DFT results

InGa3O6 (R3, No. 146) was studied in MACE-MPA-0+D3(BJ) (machine-learned potential), where its cell volume V (hexagonal axes) equals 316.2 Å³, its number of formula units Z equals 3 and its volume per atom equals 10.54 Å³.

Hf3B4N (R-3m, No. 166) was studied in r2SCAN meta-GGA, where its unit-cell volume (hexagonal axes) equals 248.2 Å³ and its number of atoms in the cell equals 24.

Zn3SiSe (P3m1, No. 156) was studied in DFT-LDA, where its cell volume equals 92.80 Å³, its number of formula units Z equals 1 and its volume per atom equals 18.56 Å³.

MgTl2SiS4 (I-42m, No. 121) was studied in HSE06 hybrid DFT, where its unit-cell volume (Z = 2) equals 392.1 Å³.

Within r2SCAN meta-GGA, Zr2Bi (I4/mmm, No. 139) is found to have a unit cell volume (Z = 4) of 286.2 Å³.

NiRu4Cu3H2 (P3m1, No. 156) was studied in r2SCAN meta-GGA, where its unit cell volume equals 106.9 Å³ and its number of formula units Z equals 1.

Hf2OCl5 (I4/mmm, No. 139) was studied in DFT (PBEsol), where its conventional cell volume (16 atoms) equals 429.6 Å³.

Within r2SCAN meta-GGA, Ag5In2Cl12 (P-1) is found to have a volume of the unit cell of 480.1 Å³ and a number of formula units Z of 1.

TaW2C2 (Immm, No. 71) was studied in DFT-LDA, where its volume of the unit cell equals 117.4 Å³, its number of formula units Z equals 2 and its volume per atom equals 11.74 Å³.

wurtzite MgSe (P63mc) was studied in DFT (PBEsol), where its volume of the unit cell (Z = 2) equals 104.6 Å³.

Within DFT (PBEsol), ZrWC (Ima2, No. 46) is found to have a unit cell volume of 156.3 Å³ and a number of formula units Z of 4.

cotunnite (lead dichloride) (Pnma, No. 62) was studied in HSEsol, where its unit cell volume (12 atoms) equals 309.2 Å³.

Within r2SCAN meta-GGA, YAgSe2 (R-3m) is found to have a unit-cell volume (hexagonal axes) of 289.8 Å³ and a number of atoms in the cell of 12.

Within DFT (PBEsol), CoRu (P3m1, No. 156) is found to have a unit cell volume of 72.14 Å³ and a number of formula units Z of 3.

Within r2SCAN meta-GGA, Cs3RbSn4Bi4 (Cm, No. 8) is found to have a cell volume of 1041 Å³ and a number of formula units Z of 2.

Within r2SCAN meta-GGA, SrAg2S2 (P-3m1, No. 164) is found to have a unit cell volume of 111.5 Å³, a number of atoms in the cell of 5 and a volume per atom of 22.30 Å³.

Mg3ZnO2S2 (C2, No. 5) was studied in HSE06 hybrid DFT, where its unit-cell volume (16 atoms) equals 257.8 Å³.

ScIn3C3 (P63/mmc, No. 194) was studied in PET-OMat-S (machine-learned potential), where its volume of the unit cell (14 atoms) equals 220.6 Å³.

LaAuO2 (P63/mmc, No. 194) was studied in r2SCAN meta-GGA, where its unit cell volume (8 atoms) equals 155.1 Å³.

Within r²SCAN+U, Rb2CoO3 (Cmce, No. 64) is found to have a cell volume V of 910.1 Å³ and a number of formula units Z of 8.

Within r²SCAN+D3(BJ), In4GaN5 (R-3m) is found to have a cell volume (hexagonal axes) of 355.2 Å³ and a number of formula units Z of 3.

Al3GaP4 (Amm2, No. 38) was studied in r2SCAN meta-GGA, where its unit cell volume equals 343.7 Å³ and its number of formula units Z equals 2.

Within r2SCAN meta-GGA, Heusler Co2TiAl is found to have a volume of the conventional unit cell of 197.1 Å³ and a number of atoms in the cell of 16.

Within PET-OMat-S (machine-learned potential), SrPtAgGa2 (P4/nmm, No. 129) is found to have a unit cell volume (10 atoms) of 213.6 Å³.